Computed values

Crystal & Symmetry & Case & Theory & Remark & Result \\
\hline
Pb3O4 & P42/mbc & - & HSE06 hybrid DFT & - & theoretical direct band gap 2.16 eV \\
AgNiS$_{4}$ & P2/c & - & r2SCAN meta-GGA & - & worst-axis ρ$_{0λ}$ 37.5 ×10⁻¹⁶ Ω m² \\
TmNiGe & Pnma & - & r2SCAN meta-GGA & - & atomic volume 16.9 Å3/atom \\
A15 V3As & Pm-3n & - & r2SCAN meta-GGA & - & lowest optical phonon frequency at Γ (imaginary shown as negative) 156.5 cm⁻¹ \\
Sc$_{2}$C (discandium carbide) & P-3m1 & pressure: 16 GPa & optB88-vdW & - & 589 nm reflectivity 39.95 %; refractive index at 589 nm 2.795; extinction coefficient κ (λ = 589 nm) 2.053; refractive index at 193 nm 1.713; extinction coefficient κ (λ = 193 nm) 1.683 \\
Pb$_{3}$CdRu$_{4}$O$_{14}$ & Pmna & - & r2SCAN meta-GGA & - & B$_{0}$ 154 GPa \\
Ti$_{2}$CrIr$_{2}$AuAl$_{2}$ & P-4m2 & - & r2SCAN meta-GGA & - & theoretical band gap including spin-orbit coupling 0.00 eV \\
Ni$_{2}$Rh$_{7}$Ir$_{2}$ & P-1 & - & r2SCAN meta-GGA & - & J$_{s}$ 0.21 T; spin polarisation at the Fermi level -1 % \\
TiVO$_{4}$ & C222$_{1}$ & - & r²SCAN+U with the gap of HSE06, with independent particles & - & k$_{film}$(365 nm) 0.25; refractive index n of the film at 365 nm 2.66 \\
I4/mmm Pt2Si(101) on C2/m Gd3BiO3(20-1), fit 2 & - & - & r²SCAN+rVV10 with HSE06 band edges & this method failed a lab check: a barrier's change between two metals on one substrate; 4f levels left out & Schottky barrier height for electrons 0.912 eV; Schottky barrier height for holes -0.291 eV \\
BeCdSn2P4 & I-4 & - & r²SCAN+D3(BJ) & doubtful & m$_{e}$* 0.26 mₑ \\
C24H28LiN8S4Sm & I-4 & - & r²SCAN+rVV10 & - & absolute value of the nuclear quadrupole coupling constant of sulfur 31.8 MHz; S NQR frequency ν$_{NQR}$ (highest line) 16.4 MHz \\